When Ho on GaP(100) is calculated with r2SCAN with HSE06 band edges (remark: this method failed a lab check: a barrier's change between two contacts on one III–V crystal; this method failed a lab check: a barrier's change between two nitrides or other such compounds on Si or Ge; 4f levels left out), the electron barrier is 0.899 eV and the hole barrier is 1.34 eV.

When Ta2Sr2O7 [Fd-3m] is calculated with DFT-r2SCAN, the highest polar longitudinal frequency is 731 cm-1.

When CrCsTe2 [R3m] is calculated with r2SCAN+rVV10, the distance to the next valence band of its spin is 0.00 eV.

We ran DFT-HSE06 on InZnRh4Sc2 [C2/m] and found that its volume is 15.6 Å³ per atom.

We ran r2SCAN with HSE06 band edges on Br substituting for S in Ca2P2S6 [P21/c] (4e (0.38, 0.01, 0.76), under optimal growth conditions for forming this defect) and found that its formation energy with Fermi level at valence band top (charge +1) is -0.54 eV, its formation energy with Fermi level at valence band top (charge 0) is 1.68 eV and its formation energy with Fermi level at valence band top (charge -1) is 3.97 eV.

When BeCa2Ge2O7 [P-421m] is calculated with DFT-r2SCAN, the rms displacement at 298 K (O, c) is 0.093 Å.

When amorphous Si68Y32 oxide is calculated with r2SCAN with HSE06's shift (remark: a learned potential made the glass), the calculated Tauc gap is 6.549 eV and the refractive index at 633 nm is 1.659.

We ran DFT-r2SCAN on Ti2ScB6 [P6/mmm] and found that its states at the Fermi level per eV per atom of its element (Sc 3d) is 0.35, its states at the Fermi level per eV per atom of its element (Ti 3d) is 0.50 and its states at the Fermi level per eV per atom of its element (B 2p) is 0.061.

When MnYBa3S6 [R-3c] is calculated with r2SCAN+rVV10, the states at the Fermi level is 0.32 per eV per atom.

When Ga2SnBi2 [C2/m] is calculated with r2SCAN+rVV10, the magnetic moment is 0.00 μB per atom.

When ZnPd3Ti [C2/c] is calculated with DFT-r2SCAN, the absorption of a small sphere in water (400 to 700 nm) is 12 μm²/μm³ and the absorption of a small sphere in water (700 to 1350 nm) is 4.4 μm²/μm³.

We ran DFT-r2SCAN on largely disordered PbZn/amorphous Al2O3 (remark: a learned potential made the glass) and found that its work function of the parted electrode is 3.943 eV and its unrelaxed work of separation is 0.524 J/m².

When Er2SiO4S [Cmce] (evaluated at temperature T = 300 K) is calculated with DFT-r2SCAN, the median free path (heat carriers) is 36 nm, the median speed (heat carriers) is 2.8 km/s and the median lifetime (heat carriers) is 12 ps.

We ran r2SCAN+rVV10 on BaBSe3 [P21/c] and found that its shear modulus is 12.3 GPa, its Young's modulus is 32.2 GPa, its Poisson ratio is 0.32, its density is 4.73 g/cm³, its hydrostatic bulk modulus is 28.3 GPa and its universal anisotropy index is 2.3.

We ran r2SCAN with HSE06 band edges on crystalline IrPt/amorphous HfO2, interfacial oxygen 7 nm⁻² (remark: a learned potential made the glass; doubtful) and found that its hole barrier is 1.705 eV.

We ran DFT-r2SCAN on Co3Al [Pm-3m] and found that its plasma frequency is 4.57 eV, its rms Fermi velocity is 4.08 ×10⁵ m/s, its resistivity times mean free path is 11.2 ×10⁻¹⁶ Ω m² and its spin polarisation of current is 46 %.

We ran r2SCAN+rVV10 on Sc4N3Br [P63/mmc] and found that its bulk modulus is 136 GPa.

We ran DFT-r2SCAN on In2Ag5O6 [P-31m] and found that its wavelength (dip in reflectance) is 400 nm and its reflectance (dip in reflectance) is 17 %.

When AlIn4Ag15 [P4/mmm] is calculated with DFT-r2SCAN, the plasma frequency is 7.73 eV, the rms Fermi velocity is 12.0 ×10⁵ m/s, the resistivity times mean free path is 10.4 ×10⁻¹⁶ Ω m², the lowest plasma frequency is 7.46 eV, the highest plasma frequency is 7.86 eV and the resistivity times mean free path along best axis is 9.96 ×10⁻¹⁶ Ω m².

We ran r2SCAN+rVV10 on SnSr2BaN [P4/mmm] and found that its mean Bader charge (Ba) is 1.15 e, its mean Bader charge (Sr) is 1.35 e, its mean Bader charge (Sn) is -2.06 e and its mean Bader charge (N) is -1.80 e.

When Sn5Si10C [P3m1] is calculated with HSEsol, the calculated band gap is 0.00 eV.

We ran DFT-r2SCAN on Al8CoZr2 [P4/mmm] and found that its formation energy is -0.50 eV per atom.

When Pd6Cu2Sb [C2/m] is calculated with DFT-r2SCAN, the interband ε2 (0.5 eV) is 115, the interband ε2 (0.75 eV) is 57, the interband ε2 (1 eV) is 37, the interband ε2 (1.25 eV) is 33, the interband ε2 (1.5 eV) is 25 and the interband ε2 (2 eV) is 15.

When a (010) slab of CuSmS2 [P21/c] (top layer Sm, then S) is calculated with DFT-r2SCAN, the outer atoms move out from slab middle (Sm) is -0.47 Å.

When free carriers (electrons) in ZnBi2F8 [C2/m] is calculated with HSE06 with spin–orbit coupling, the highest power factor over relaxation time (300 K) is 11 ×10¹⁰ W/(m K² s), the highest power factor over relaxation time (600 K) is 21 ×10¹⁰ W/(m K² s) and the highest power factor over relaxation time (900 K) is 29 ×10¹⁰ W/(m K² s).

When Nb3V/amorphous Al2O3 is calculated with r2SCAN with HSE06 band edges (remark: a learned potential made the glass; doubtful), the hole barrier is 4.591 eV.

When Ni6Ba8N7 [C2/c] is calculated with DFT-r2SCAN, the effective density of valence states at 300 K is 2e+20 per cm³, the distance to the next valence band of its spin is 0.00 eV and the distance to the valence top of the other spin is 0.04 eV.

When Mg substituting for Tm in ZnTmCsTe3 [Cmcm] is calculated with r2SCAN+rVV10 with HSE06 band edges (remark: further charges may be stable; 4f levels left out), the transition level above valence band (0/-1) is 0.26 eV and the transition level below conduction band (0/-1) is 1.83 eV.

When Cs2Mg5Sn3 [I4/mmm] is calculated with DFT-r2SCAN, the calculated band gap with spin-orbit coupling is 0.00 eV.

When GaSnNaF6 [P3] is calculated with r2SCAN+rVV10, the formation energy is -2.77 eV per atom.

When SrNi4O8 [R-3m] is calculated with DFT-r2SCAN, the magnetic moment is 0.15 μB per atom.

We ran DFT-PBEsol on Al2CaSb2 [R-3m] and found that its formation energy is -0.39 eV per atom.